First-principles data

Task: estimate the r²SCAN result for BiMg3Rh3 [R-3m, No. 166].
Answer: total spin moment per formula unit 0.00 μB

Task: estimate the rVV10 result for Pd3FeAg2 [P4/mmm] (remark: another spin order may be lower).
Answer: total spin moment per formula unit 3.68 μB

Q: What does optB88-vdW give for NiRh5Ti4 [P4/mmm, No. 123]?
A: The total spin moment per formula unit is 0.00 μB.

Task: estimate the r²SCAN result for EuIrSi [I41md, No. 109].
Answer: total spin moment per formula unit 0.00 μB